First-principles data

1. CsCl-type uranium arsenide: HSE06 unit cell volume (2 atoms) 43.93 Å³
2. Sr3HgSnS4F4 [C2221]: r2SCAN unit cell volume 1133 Å³, number of formula units Z 4
3. KRh3Pb2 [P6/mmm, no. 191]: r2SCAN unit cell volume 133.5 Å³, number of atoms in the cell 6
4. Sr2BeO3 [C2/c, no. 15]: r2SCAN unit cell volume 352.6 Å³, number of atoms in the cell 24
5. Hg3ZnS4 [I-42m, no. 121]: r2SCAN+D3(BJ)+SOC cell volume 378.1 Å³, number of formula units Z 2, volume per atom 23.63 Å³
6. Cd3Zn2SeTe4 [R3m, no. 160]: PBEsol cell volume (hexagonal axes) 911.7 Å³, number of formula units Z 3
7. Pd2AgCu3 [P4/mmm, no. 123]: optB86b-vdW volume of the unit cell 82.00 Å³, number of formula units Z 1
8. ZrNiGe2 [P4/nmm, no. 129]: PBEsol conventional cell volume (Z = 2) 126.1 Å³, volume per atom 15.76 Å³
9. PtCd2Zn2 [Pn-3m, no. 224]: r2SCAN volume of the conventional unit cell (10 atoms) 215.6 Å³, volume per atom 21.56 Å³
10. Sc5Ir4Pd [P4/mmm, no. 123]: PBEsol cell volume (Z = 1) 164.6 Å³
11. MgZnHg6SeSTe6 [R3m, no. 160]: MACE-MPA-0 (machine-learned potential) volume of the unit cell (hexagonal axes, 48 atoms) 1614 Å³, volume per atom 33.63 Å³
12. LuNiAl [P-62m]: r2SCAN unit-cell volume (9 atoms) 152.9 Å³, volume per atom 16.99 Å³
13. In3AlS6 [Cm]: LDA unit-cell volume 428.5 Å³, number of formula units Z 2, volume per atom 21.42 Å³
14. Sr3CaPt2Pd [R3m, no. 160]: PBEsol unit cell volume (hexagonal axes, 21 atoms) 552.4 Å³, volume per atom 26.31 Å³
15. LaPdZnSi2 [I-4m2]: r2SCAN cell volume (Z = 2) 182.2 Å³
16. Mg2SnGeO6 [R3]: PBE cell volume V (hexagonal axes, 30 atoms) 325.8 Å³, volume per atom 10.86 Å³
17. strontium selenite [Pnma, no. 62]: r2SCAN+rVV10 volume of the unit cell (20 atoms) 299.8 Å³
18. InAsSe3 [Pmn2_1, no. 31]: r2SCAN+rVV10 unit-cell volume 272.1 Å³, number of atoms in the cell 10
19. vanadium digermanide [I4/mmm, no. 139]: PBEsol unit cell volume 86.04 Å³, number of formula units Z 2
20. Tm3Fe2Ge3 [Cmcm, no. 63]: PBEsol conventional cell volume (Z = 4) 569.9 Å³, volume per atom 17.81 Å³
21. Nb4W3Mo2 [P-3m1, no. 164]: MACE-MPA-0 (machine-learned potential) cell volume (9 atoms) 151.8 Å³, volume per atom 16.87 Å³
22. InGa3Al4Sb8 [R3m, no. 160]: MACE-MPA-0+D3(BJ) (machine-learned potential) unit cell volume (hexagonal axes) 1415 Å³, number of formula units Z 3
23. Ba2SrPbS4 [P2/m, no. 10]: vdW-DF-cx unit cell volume (8 atoms) 235.0 Å³
24. γ-copper molybdate: r2SCAN+U cell volume V 460.4 Å³, number of formula units Z 6
25. VSiSb [P4/nmm, no. 129]: r2SCAN conventional cell volume 97.94 Å³, number of atoms in the cell 6
26. wurtzite indium arsenide: PET-MAD-S 1.6 (machine-learned potential) cell volume V (Z = 2) 113.7 Å³
27. hexagonal tungsten mononitride [P-6m2, no. 187]: CHGNet 0.3.0 (machine-learned potential) volume of the unit cell 20.80 Å³, number of formula units Z 1
28. InGa3Sb2As2 [P2_1, no. 4]: r2SCAN+rVV10 volume of the conventional unit cell (16 atoms) 426.6 Å³
29. B3N2As [I-4m2]: PET-MAD-S 1.6+D3(BJ) (machine-learned potential) cell volume V (12 atoms) 95.50 Å³, volume per atom 7.958 Å³
30. Sc5SbSe5 [C2/m, no. 12]: r2SCAN volume of the unit cell 505.6 Å³, number of atoms in the cell 22
31. RbUO3 [Pm-3m]: PBEsol unit cell volume 80.09 Å³, number of atoms in the cell 5
32. hafnium diselenide [I-42d, no. 122]: PBE volume of the unit cell 427.4 Å³, number of atoms in the cell 12